When Ca3TiNb3N8 in R-3m is calculated with r²SCAN, the theoretical E_g is 0.0 eV.

We ran r²SCAN on Fe3NiIr4 in I4/mmm and found that its magnetic moment per atom is 0.0 Bohr magnetons per atom.

We ran r2SCAN+rVV10 on Tl4FrBr5 in Immm, no. 71 and found that its E_above_hull is 52 meV atom⁻¹, its mass density is 6.20 g cm⁻³ and its formation energy E_f calculated with spin–orbit coupling (SOC) is -1.042 eV atom⁻¹.

We ran r²SCAN on ScFeC2 in P4/nmm and found that its interband part of Im ε(ω) at a photon energy of 3 eV is 12 and its interband part of Im ε(ω) at a photon energy of 5 eV is 7.0.

We ran r²SCAN on cubic Gd2Ge2O7 and found that its vibrational free energy at 50 K is 69 meV atom⁻¹, its vibrational free energy at 100 K is 67 meV atom⁻¹, its vibrational free energy at 200 K is 59 meV atom⁻¹, its vibrational free energy at 298 K is 44 meV atom⁻¹, its vibrational free energy at 600 K is -39 meV atom⁻¹ and its vibrational free energy at 1000 K is -204 meV atom⁻¹.

When CrOSe in C2/m, no. 12 is calculated with r²SCAN, the AFM–PM transition temperature T_N is 196 K, the magnetic transition temperature (MFA) is 261 K, the paramagnetic Curie–Weiss temperature is 4.3 K, the energy width of the spin-wave spectrum is 70 meV, the spin-wave velocity along the fastest direction is 13 km/s and the minimum magnon velocity v_min is 9.0 km/s.

When ScPtCuAu in I-4m2 is calculated with r²SCAN, the number of 3d electrons per scandium atom in filled states is 1.9, the barycentre of the filled part of the Sc 3d band referenced to the Fermi energy is -3.03 eV, the number of 5d electrons per platinum atom in filled states is 9.1, the barycentre of the filled part of the Pt 5d band referenced to the Fermi energy is -3.54 eV, the number of 3d electrons per copper atom in filled states is 9.7 and the barycentre of the filled part of the Cu 3d band referenced to the Fermi energy is -2.96 eV.

We ran r²SCAN on GaCu3Sc4 in R-3m, no. 166 and found that its interband part of Im ε(ω) at a photon energy of 0.5 eV is 33, its interband part of Im ε(ω) at a photon energy of 0.75 eV is 13, its interband part of Im ε(ω) at a photon energy of 1 eV is 8.7, its interband part of Im ε(ω) at a photon energy of 1.25 eV is 9.8, its interband part of Im ε(ω) at a photon energy of 1.5 eV is 9.7 and its interband part of Im ε(ω) at a photon energy of 2 eV is 11.

When arsenene on ZrNI is calculated with r2SCAN+rVV10, the interlayer binding energy per unit area is 12.78 meV/Å², the vertical distance between the layers is 3.76 angstrom and the interface dipole energy is 0.118 eV.

When SnPtRuMg in Pmmm, no. 47 is calculated with r²SCAN, the stiffness matrix element C11 is 205 GPa, the stiffness matrix element C12 is 151 GPa, the stiffness matrix element C13 is 132 GPa, the stiffness matrix element C22 is 283 GPa, the stiffness matrix element C23 is 94.2 GPa and the stiffness matrix element C33 is 259 GPa.

We ran r²SCAN on SnGaIr2La in P4/nmm, no. 129 and found that its mean imaginary part of the interband dielectric function from 800 to 2500 nm is 26.

When Al vacancy hopping in beta-Mn-type Al2Mo3C (path: the easiest) is calculated with r2SCAN on a learned potential's paths, the migration barrier is 0.09 eV.

We ran r²SCAN on PtRh3La2Si4 in P-4m2, no. 115 and found that its stiffness matrix element C11 is 223 GPa, its stiffness matrix element C12 is 106 GPa, its stiffness matrix element C13 is 126 GPa, its stiffness matrix element C33 is 219 GPa, its stiffness matrix element C44 is 79.6 GPa and its stiffness matrix element C66 is 31.4 GPa.

We ran HSE03 on Al4Ga3Ba2Ge in P-4m2, no. 115 and found that its theoretical E_g is 0.0 eV.

We ran r2SCAN+SOC on RhCo3N in Pm-3m and found that its N(E) within ~0.2 eV of E_F is 0.910 states/eV per atom, its largest atomic spin magnetic moment is 1.808 μB and its maximum absolute site-resolved orbital moment m_orb is 0.099 μB.

We ran Meep, on r2SCAN on Al5Pd2Ba in P4mm, no. 99 and found that its dense L/S contrast of the mask is 94.3 % and its mask ΔBF between two pitches is 14.2 nm.